r²SCAN+U run on Mg2CoTa2O8 (magnesium cobalt tantalum oxide) (space group C2/c, no. 15) finished: volume magnetization μ0M = 0.24 T